Ba2TiS4 (P21/m), interstitial Ti
functional: HSE06
(+/0) donor level above the valence band: 2.78 eV
donor ionization energy (+/0): 0.52 eV

Sc$_{5}$MoTcC$_{7}$ (Amm2)
functional: isotropic Eliashberg theory in r2SCAN
isotropic Eliashberg T$_{c}$ (r2SCAN): 0.0 K

Ba2Au4Zn3In (P-4m2)
functional: r²SCAN
density of states at the Fermi level with spin-orbit coupling: 0.44 per eV per atom

rhombohedral KRb₂BiF₆ (R3)
functional: r²SCAN
low-frequency dielectric constant: 6

amorphous HfO2, Ir on Hf's site, mean over sites
functional: HSE06
remark: this method failed its lab check; a learned potential made the glass
(+/0) donor level above the valence band: 1.74 eV
donor ionization energy (+/0): 3.88 eV
acceptor ionization energy (0/−): 2.47 eV
(0/−) acceptor level below the conduction band: 3.14 eV
(−/2−) double acceptor level above the valence band: 3.78 eV
(−/2−) double acceptor level below the conduction band: 1.84 eV

Ca$_{2}$GaNbO$_{6}$ (C2/m)
functional: r²SCAN
remark: without LO-TO splitting
highest Γ-point phonon frequency: 827 cm⁻¹

In$_{3}$Al$_{2}$GaP$_{6}$ (C2/m)
functional: r²SCAN
frequency of the lowest Γ-point optical mode (negative values denote imaginary frequencies): 66.49 cm⁻¹

tetragonal LaYZn₂As₂O₂ (#99)
functional: r²SCAN
mean Bader effective charge Q$_{B}$ of La: 2.01 e
mean Bader effective charge Q$_{B}$ of Y: 2.16 e
mean Bader effective charge Q$_{B}$ of Zn: 0.52 e
mean Bader effective charge Q$_{B}$ of As: -1.21 e
mean Bader effective charge Q$_{B}$ of O: -1.39 e